Calculated properties

| Crystal | Space group | System | measured | Theory | Remark | Result |
|---|---|---|---|---|---|---|
| Y2MnFe | R3m | - | - | r2SCAN+rVV10 | - | plasma frequency 2.34 eV; root-mean-square Fermi velocity 2.53 ×10⁵ m/s; figure of merit ρ0λ 24.9 ×10⁻¹⁶ Ω m²; min. plasma freq. 1.53 eV; Drude plasma energy (maximum over directions) 2.66 eV; ρ × λ (best axis) 19.0 ×10⁻¹⁶ Ω m² |
| Cu2UO2(PO4)2 | C2/m | neutral V(Cu) center, μ_Cu at the Cu-rich limit | - | r2SCAN meta-GGA | - | formation energy of the unrelaxed defect 4.81 eV; ΔM_tot 1 μB |
| LaInTe2 | Amm2 | - | - | HSE06 + spin-orbit coupling | - | Sa (undoped, 300 K) -538 uV/K; Sa (undoped, 600 K) -282 uV/K; Sa (undoped, 900 K) -179 uV/K; undoped b-axis Seebeck coefficient at 600 K 51 uV/K; undoped b-axis Seebeck coefficient at 900 K 45 uV/K |
| rhombohedral double perovskite Ba2BiTaO6 | - | biaxial ε∥ = +1%, (10-10) plane | - | DFT (PBEsol) | - | lowest optical phonon frequency at Γ (imaginary shown as negative) 60.23 1/cm; mean clamped-ion dielectric constant 5.689; isotropically averaged refractive index n(λ → ∞) 2.385 |
| KMo3S3 | P6_3/m | - | - | r2SCAN + spin-orbit coupling | The undoped crystal's own electrons and holes change the coefficient by 10 μV/K or more up to 10²⁰ per cm³ at 300 K, up to 10²⁰ at 600 K and up to 10²⁰ at 900 K, and the second set's often at heavier doping and lower temperature too. Those values, of which some even have their sign reversed, hang on the overlap, and on giving electrons and holes the same relaxation time. r2SCAN can close a real gap. HSE06 gives these bands no gap | thermopower S (undoped, T = 300 K) 0 uV/K; thermopower S (undoped, T = 600 K) -2 uV/K; thermopower S (undoped, T = 900 K) -3 uV/K |
| Mn2PtS6 | C2/m | (20-1) surface, ending in 3 S over Mn2Pt | - | r2SCAN+rVV10 | - | change in distance of the outermost S atoms from the slab midplane on relaxation 0.01 Å |
| Th6IrCl15 | Im-3m | - | - | HSE06 hybrid DFT | - | calculated band gap Eg 1.74 eV |
| YBi2MnO6 | P1 | - | - | r2SCAN+U shifted to the HSE06 gap | - | refractive index at 589 nm at 53° to the c axis 2.19; n(589 nm) at 31° from the b axis 2.34; refractive index at 589 nm in a direction 32° from the a axis 2.36 |
| CuC2O4·3H2O | Pcca | - | - | r2SCAN+U+rVV10 | - | ΔE_hull 49 meV atom⁻¹; calculated density 2.24 g/cm^3 |
| Ru2AlGa | P4/mmm | - | - | HSE12 | - | calculated band gap Eg 0.00 eV |
| LiCu3H4 | I-42m | - | - | an optimally tuned hybrid (PBE-based, with a spin-orbit correction) | - | calculated optimally tuned hybrid-functional separation between the lowest direct gap and the fundamental gap 0.91 eV |
| Sr3ZrSe5 | Pmma | - | - | r2SCAN meta-GGA | - | atomic volume 31.9 Å^3/atom |
| Ca2Pt4Zn3In | P-4m2 | - | - | r2SCAN meta-GGA | - | 450 nm reflectance 55 %; 550 nm reflectance 65 %; 633 nm reflectance 68 %; 650 nm reflectance 68 % |
| La2CoRhO6 | C2/m | - | - | r2SCAN+U | - | La 5d partial density of states at the Fermi level per eV per La atom 0.012; La 4f partial density of states at the Fermi level per eV per La atom 0.004; Co 3d partial density of states at the Fermi level per eV per Co atom 0.073; Rh 4d partial density of states at the Fermi level per eV per Rh atom 0.36; O 2p partial density of states at the Fermi level per eV per O atom 0.044 |
| Na4ScSbO6 | C2 | - | - | r2SCAN meta-GGA | - | vibrational free energy at 50 K 61 meV atom⁻¹; vibrational free energy at 100 K 60 meV atom⁻¹; vibrational free energy at 200 K 52 meV atom⁻¹; vibrational free energy at 298 K 36 meV atom⁻¹; vibrational free energy at 600 K -50 meV atom⁻¹; vibrational free energy at 1000 K -221 meV atom⁻¹ |
| Gd4GaSbS9 | Aea2 | - | band gap = 2.41 eV (orthorhombic) | HSE06+D3 | - | calculated band gap Eg 3.16 eV |